Simulation summary

When PbTiO3(110) [Pm-3m] covered by Sb2S3(100) [Pnma] is calculated with r2SCAN+rVV10, the work of separation is 0.719 J/m2, the shortest interatomic distance across the interface is 1.95 Å and the dipole-induced potential shift at the interface is 1.39 eV.

We ran r2SCAN+rVV10 on Pd4S(110) [P-421c] covered by Sn(110) [I41/amd], lattice match 3 and found that its work of separation is 3.35 J/m2, its shortest interatomic distance across the interface is 2.57 Å and its contact potential is -0.486 eV.

We ran r2SCAN+rVV10 on Ba2TiO4(001) [P21/c] covered by CaCd2P2(0001) [P-3m1], lattice match 2 and found that its work of separation is 0.702 J/m2, its shortest interatomic distance across the interface is 2.25 Å and its dipole-induced potential shift at the interface is 1.47 eV.

We ran r2SCAN+rVV10 on Au(001) on top of ZrO2(210) (polar orthorhombic hafnia type) (remark: this method failed a lab check: a work of adhesion's change between two substrates) and found that its work of separation is 0.910 J/m2, its interfacial work of adhesion (bounded above by 2γ of the metal) is 0.915 J/m2 and its Young–Dupré contact angle is 110 degrees.

When SrSi6N8(100) [Imm2] covered by Na4OI2(001) [I4/mmm] is calculated with r2SCAN+rVV10, the work of separation is 0.655 J/m2, the shortest interatomic distance across the interface is 2.52 Å and the dipole-induced potential shift at the interface is -1.65 eV.

When P21/m HfTe3(001) on P63/mmc Pt2B(0001) is calculated with r2SCAN+rVV10, the work of separation is 1.56 J/m2, the shortest interatomic distance across the interface is 2.68 Å and the contact potential is -0.59 eV.

We ran r2SCAN+rVV10 on LaCuOS(102) [P4/nmm] covered by SrF2(110) [Fm-3m] and found that its work of separation is 0.698 J/m2, its shortest interatomic distance across the interface is 2.39 Å and its dipole-induced potential shift at the interface is -1.22 eV.

We ran r2SCAN+rVV10 on Cd(0001) on top of ζ-Fe2N-structured W2C(101) and found that its work of separation is 2.19 J/m2, its interfacial work of adhesion (bounded above by 2γ of the metal) is 0.919 J/m2, its Young–Dupré contact angle is 0 degrees and its equilibrium interfacial distance d_0 is 2.02 Å.

When NbSe2(0001) [P63/mmc] covered by TiSe2(0001) [P-3m1] is calculated with r2SCAN+rVV10, the work of separation is 0.398 J/m2, the shortest interatomic distance across the interface is 3.55 Å and the contact potential is -0.346 eV.

We ran r2SCAN+rVV10 on Fm-3m MgSe(100) on P41212 MgAs4(103), fit 3 and found that its work of separation is 0.452 J/m2, its shortest interatomic distance across the interface is 2.42 Å and its dipole-induced potential shift at the interface is -0.814 eV.

When ZrSiO4(100) [I41/amd] covered by Ti2GaN(10-10) [P63/mmc] is calculated with r2SCAN+rVV10 (remark: this method failed a lab check: work of separation), the work of separation is 0.76 J/m2.

We ran r2SCAN+rVV10 on SrZn2P2(0001) [P-3m1] covered by CaSe(100) [Fm-3m] and found that its work of separation is 0.566 J/m2, its shortest interatomic distance across the interface is 2.67 Å and its dipole-induced potential shift at the interface is -0.927 eV.

We ran r2SCAN+rVV10 on a two-layer GaGeS slab (remark: this method failed a lab check: work of separation) and found that its work of separation is 0.256 J/m2.

When PtTe2(0001) [P-3m1] covered by NbIr3(111) [Pm-3m] is calculated with r2SCAN+rVV10, the work of separation is 1.90 J/m2, the shortest interatomic distance across the interface is 2.59 Å and the contact potential is 0.95 eV.

We ran r2SCAN+rVV10 on Pd(111) on top of fluorite-structured CaF2(111) (remark: this method failed a lab check: a work of adhesion's change between two substrates) and found that its work of separation is 0.56 J/m2, its interfacial work of adhesion (bounded above by 2γ of the metal) is 0.56 J/m2 and its Young–Dupré contact angle is 135 degrees.

When PdHg(110) [P4/mmm] covered by TiW(111) [Fd-3m] [bcc (111)] is calculated with r2SCAN+rVV10, the work of separation is 3.30 J/m2, the shortest interatomic distance across the interface is 2.57 Å and the contact potential is -1.24 eV.

We ran r2SCAN+rVV10 on HfS3(001) [P21/m] covered by ZrCoBi(110) [F-43m] and found that its work of separation is 1.30 J/m2, its shortest interatomic distance across the interface is 2.23 Å and its dipole-induced potential shift at the interface is -1.15 eV.

When Pm-3m ThRh3(100) on Pm-3m TlCl(110) is calculated with r2SCAN+rVV10 (remark: this method failed a lab check: work of separation), the work of separation is 1.17 J/m2.

When MoS2(0001) [P63/mmc] covered by Ba3V2O8(0001) [R-3m] is calculated with r2SCAN+rVV10, the work of separation is 0.34 J/m2, the shortest interatomic distance across the interface is 3.47 Å and the dipole-induced potential shift at the interface is -0.49 eV.

We ran r2SCAN+rVV10 on Pb3O4(110) [Pbam] covered by CdS(10-10) [P63mc] and found that its work of separation is 0.379 J/m2, its shortest interatomic distance across the interface is 2.23 Å and its dipole-induced potential shift at the interface is 0.703 eV.

We ran r2SCAN+rVV10 on Cu(001) on top of ζ-Fe2N-structured W2C(111) and found that its work of separation is 3.35 J/m2, its interfacial work of adhesion (bounded above by 2γ of the metal) is 3.35 J/m2, its Young–Dupré contact angle is 49.0 degrees and its equilibrium interfacial distance d_0 is 1.56 Å.

When CsHgF3(110) [Pm-3m] covered by BP(110) [F-43m] is calculated with r2SCAN+rVV10, the work of separation is 1.70 J/m2, the shortest interatomic distance across the interface is 1.40 Å and the dipole-induced potential shift at the interface is -0.171 eV.

We ran r2SCAN+rVV10 on Ru(10-10) [P63/mmc] covered by Zn(0001) [P63/mmc], lattice match 3 and found that its work of separation is 3.80 J/m2, its shortest interatomic distance across the interface is 2.59 Å and its contact potential is -0.759 eV.

We ran r2SCAN+rVV10 on In4Se3(010) [Pnnm] covered by AgBr(100) [Fm-3m] and found that its work of separation is 0.39 J/m2, its shortest interatomic distance across the interface is 2.63 Å and its dipole-induced potential shift at the interface is 0.44 eV.